When MgBa2Te3 (Pnma) is calculated with DFT (r2SCAN), the volume of the conventional unit cell is 911.3 Å³ and the number of formula units Z is 4. When Pt2NiTi3 (Cmmm) is calculated with DFT (r2SCAN), the conventional cell volume is 176.3 Å³ and the number of formula units Z is 2. We ran hybrid DFT (HSE06) on Zn2MgSe2Te (Imm2) and found that its conventional cell volume is 314.4 Å³ and its number of formula units Z is 2. When VCu3Te3Se (R3m) is calculated with r²SCAN+rVV10, the unit-cell volume (hexagonal axes, Z = 3) is 577.0 Å³ and the volume per atom is 24.04 Å³. When Na2Cs2PBr (P4mm) is calculated with DFT-PBE, the cell volume is 220.4 Å³ and the number of atoms in the cell is 6. We ran DFT (r2SCAN) on TiRh4Zn2Ga (P4/mmm) and found that its conventional cell volume is 108.9 Å³ and its number of atoms in the cell is 8. When GeSi2 (P-3m1) is calculated with PET-OMat-S (machine-learned potential), the unit cell volume (6 atoms) is 128.5 Å³. When B4Si (R-3m) is calculated with MACE-MPA-0 (machine-learned potential), the unit-cell volume (hexagonal axes) is 412.0 Å³ and the number of atoms in the cell is 45. When Hf2LaKO6 (Pmm2) is calculated with DFT (LDA), the volume of the unit cell is 133.1 Å³ and the number of formula units Z is 1. When PbZrO3 (P4mm) is calculated with DFT-PBEsol, the unit cell volume is 72.11 Å³, the number of atoms in the cell is 5 and the volume per atom is 14.42 Å³. When Ru5Co2 (P-3m1) is calculated with DFT (r2SCAN), the unit cell volume is 900.2 Å³ and the number of formula units Z is 10. When Zn6Se2STe3 (P31m) is calculated with Stillinger-Weber (force field), the cell volume V (12 atoms) is 301.9 Å³. We ran r²SCAN+U on RhFeO3 (C2/m) and found that its cell volume V is 225.2 Å³ and its number of atoms in the cell is 20. When CoNiY2O6 (P21/c) is calculated with r²SCAN+U, the conventional cell volume is 213.4 Å³ and the number of atoms in the cell is 20. We ran DFT (r2SCAN) on Na2Nb2P6O21 (P63/m) and found that its unit cell volume (62 atoms) is 907.1 Å³ and its volume per atom is 14.63 Å³. When Ga2VO4 (Imma) is calculated with r²SCAN+U+rVV10, the unit cell volume is 290.1 Å³ and the number of formula units Z is 4.